{"compound": "β-BaZn2P2", "method": "r2SCAN shifted to the HSE06 gap", "static index of refraction (electronic only)": 3.21, "electronic dielectric constant": 10.3, "index of refraction n for 589 nm light": 3.48, "birefringence Δn at long wavelengths": 0.101, "birefringence (λ = 589 nm)": 0.252, "direct absorption edge (α = 1 μm⁻¹) [eV]": 1.03}
{"compound": "triclinic C12H14I2N2O8", "space_group": "P-1", "method": "r2SCAN+rVV10 shifted to the HSE06 gap", "static index of refraction (electronic only)": 1.75, "electronic dielectric constant": 3.07, "index of refraction n for 589 nm light": 1.79, "birefringence Δn at long wavelengths": 0.196, "birefringence (λ = 589 nm)": 0.217, "νd": 27}
{"compound": "orthorhombic BiCuPdTe3", "space_group": "P212121", "method": "r2SCAN+rVV10 shifted to the HSE06 gap", "static index of refraction (electronic only)": 5.15, "electronic dielectric constant": 26.5, "index of refraction n for 589 nm light": 4.09, "birefringence Δn at long wavelengths": 0.341, "birefringence (λ = 589 nm)": 0.274, "direct absorption edge (α = 1 μm⁻¹) [eV]": 0.92}
{"compound": "monoclinic Zn2FeWO6", "space_group": "P21/c", "method": "r2SCAN+U shifted to the HSE06 gap", "static index of refraction (electronic only)": 2.36, "electronic dielectric constant": 5.55, "index of refraction n for 589 nm light": 2.55, "birefringence Δn at long wavelengths": 0.116, "birefringence (λ = 589 nm)": 0.129, "direct absorption edge (α = 1 μm⁻¹) [eV]": 2.28}